Computed values

Within EAM (force field), Pd7Al3 (C2/m) is found to have a unit cell volume (20 atoms) of 305.2 Å³ and a volume per atom of 15.26 Å³.

Ti5NbSn3 (P63/mcm) was studied in DFT (r2SCAN), where its unit-cell volume equals 330.1 Å³, its number of formula units Z equals 2 and its volume per atom equals 18.34 Å³.

Within PET-OMAD-S (machine-learned potential), Al6AsN5 (Pm) is found to have a unit cell volume of 144.7 Å³ and a number of formula units Z of 1.

LaScPtNiZn4 (Amm2) was studied in r2SCAN+rVV10, where its volume of the unit cell equals 281.5 Å³, its number of atoms in the cell equals 16 and its volume per atom equals 17.59 Å³.

Within TPSS, AlB2-type B2Zr (P6/mmm) is found to have a unit cell volume (3 atoms) of 30.61 Å³ and a volume per atom of 10.20 Å³.

As2CaCePd2 (Pmma) was studied in MACE-MPA-0 (machine-learned potential), where its cell volume V (Z = 2) equals 254.6 Å³ and its volume per atom equals 21.22 Å³.

AsAuIn4Sb4 (Imm2) was studied in MACE-MPA-0 (machine-learned potential), where its volume of the unit cell equals 669.0 Å³ and its number of atoms in the cell equals 20.

AlIn3S2Sn2 (C2) was studied in DFT (r2SCAN), where its unit cell volume equals 470.8 Å³ and its number of formula units Z equals 2.

Within PBEsol+U, GeO2 (I41/amd) is found to have a unit cell volume (12 atoms) of 126.2 Å³.

BiInTe (R-3m) was studied in r2SCAN+rVV10, where its unit cell volume (hexagonal axes, Z = 6) equals 645.1 Å³.

half-Heusler NiSnTh was studied in DFT (r2SCAN), where its unit cell volume (12 atoms) equals 282.5 Å³.

AgAu4Sn3 (Pmm2) was studied in DFT-PBEsol, where its unit cell volume equals 173.6 Å³, its number of atoms in the cell equals 8 and its volume per atom equals 21.70 Å³.

Within rVV10, HfS2SeTaTe (Pm) is found to have a conventional cell volume (6 atoms) of 145.4 Å³.

Within DFT (LDA), PRuY2 (Amm2) is found to have a volume of the unit cell of 157.9 Å³ and a number of formula units Z of 2.

Within DFT (LDA), Hg2Zn3S2Te3 (Imm2) is found to have a unit-cell volume of 524.7 Å³, a number of formula units Z of 2 and a volume per atom of 26.24 Å³.

wurtzite-stannite CdCu2GeS4 was studied in DFT (LDA), where its cell volume (16 atoms) equals 305.1 Å³.

Ag2Se (Pn-3m) was studied in PBE+D3 (remark: doubtful), where its cell volume equals 177.7 Å³ and its number of formula units Z equals 2.

Within r2SCAN+rVV10, orthorhombic N4Zr3 is found to have a cell volume V of 345.2 Å³ and a number of formula units Z of 4.

Within MACE-MPA-0 (machine-learned potential), Al8AsBi2P5 (Pm) is found to have a volume of the unit cell of 374.4 Å³ and a number of formula units Z of 1.

Within hybrid DFT (HSE06), Cu2Ni (Cmcm) is found to have a cell volume V (12 atoms) of 136.8 Å³.

Within DFT (r2SCAN), Br3CdCs2I (P21/m) is found to have a unit-cell volume of 618.4 Å³ and a number of atoms in the cell of 14.

Within hybrid DFT (HSE06), LiCuHf2N2Se2 (P2/m) is found to have a cell volume (16 atoms) of 242.4 Å³.

Within DFT-PBEsol, Ni3Tc (Pm-3m) is found to have a volume of the conventional unit cell (4 atoms) of 45.20 Å³.

Fe2AuPdNi4 (P4/mmm) was studied in DFT-PBEsol, where its unit cell volume (8 atoms) equals 96.69 Å³ and its volume per atom equals 12.09 Å³.

GaNbS2 (P-6m2) was studied in DFT (r2SCAN), where its cell volume (4 atoms) equals 74.04 Å³.

Cr5Ge6V5 (Cm) was studied in DFT (r2SCAN), where its conventional cell volume equals 454.4 Å³ and its number of atoms in the cell equals 32.

Within PET-OMat-S (machine-learned potential), CuIn2Ti2Zr (I4/mmm) is found to have a unit cell volume (24 atoms) of 447.2 Å³.

Within PET-OMat-S (machine-learned potential), Al2Be2LiZn (Pm) is found to have a cell volume V (Z = 2) of 171.7 Å³.

Within r2SCAN+U, Cl6Li2Pu (P42/mnm) is found to have a unit cell volume (18 atoms) of 435.6 Å³.

Cs2AgBiBr6 (Fm-3m) was studied in r2SCAN+rVV10, where its conventional cell volume equals 1418 Å³ and its number of atoms in the cell equals 40.

Co2NiPtSi4 (Pm) was studied in GFN1-xTB (tight binding) (remark: doubtful: it relaxed to a cell whose proportions differ from the given one's by over 8%), where its conventional cell volume (Z = 1) equals 109.1 Å³.

Within hybrid DFT (HSE06), O20Ra7Sr3 (Pmmm) is found to have a cell volume V (30 atoms) of 504.3 Å³ and a volume per atom of 16.81 Å³.